## Na2TeO4 (space group Pbam, #55)
HSE06 results
cell volume (14 atoms): 175.6 Å³

## CoAcSi (space group P213, #198)
r²SCAN results
cell volume V: 253.2 Å³
number of formula units Z: 4
volume per atom: 21.10 Å³

## Ag2In3 (space group P-3m1)
r²SCAN results
volume of the unit cell (5 atoms): 114.4 Å³

## In2SbAs (space group P-4m2, #115)
HSE06+D3 results
unit cell volume: 121.1 Å³
number of formula units Z: 1

## HgSnPb3S5 (space group R3m, #160)
LDA results
unit cell volume (hexagonal axes): 711.3 Å³
number of atoms in the cell: 30

## SO2 (space group P1, #1)
r2SCAN+D3(BJ)-ATM results
volume of the unit cell (6 atoms): 108.4 Å³

## CdPbTe2 (space group R-3m, #166)
PBEsol results
unit cell volume (hexagonal axes): 358.2 Å³
number of formula units Z: 3

## TiCo2Ge (space group I4/mmm)
r2SCAN+rVV10 results
cell volume: 96.90 Å³
number of formula units Z: 2

## MnAt2 (space group P-3m1, #164)
r2SCAN+rVV10 results
unit-cell volume (Z = 1): 108.5 Å³

## LiSmSe2 (space group I41/amd)
PBE results
volume of the unit cell (Z = 4): 395.0 Å³

## dhcp Pd (space group P63/mmc)
PBEsol results
cell volume V (4 atoms): 58.24 Å³
volume per atom: 14.56 Å³

## RhIrCa2O6 (space group C2/m, #12)
r²SCAN results
volume of the unit cell: 225.3 Å³
number of formula units Z: 2

## Mo3NbN4 (space group P4/mmm)
r2SCAN+D3(BJ)-ATM results
conventional cell volume (Z = 1): 81.57 Å³

## zinc-blende HgO
MACE-MPA-0+D3(BJ) (machine-learned potential) results
cell volume V: 146.5 Å³
number of atoms in the cell: 8

## ScNaAs2O7 (space group C2, #5)
BLYP results
volume of the unit cell: 310.1 Å³
number of atoms in the cell: 22

## AlGa2P3 (space group Imm2, #44)
RPBE+D3 results
unit-cell volume: 251.0 Å³
number of formula units Z: 2